According to r²SCAN, cubic CrMnRuSb in F-43m has a μ_Cr of -2.88 μ_B, a μ_Mn of 3.89 μ_B, a μ_Ru of 0.56 μ_B and a μ_Sb of 0.09 μ_B.
At the r2SCAN+rVV10 with HSE06 band edges level, the fcc Co (100)/cubic AlP (100) interface (remark: this method failed a lab check: a barrier's change between two metals on one substrate) shows a Schottky barrier Φ_n of 1.31 eV and a Schottky barrier Φ_p of 0.96 eV.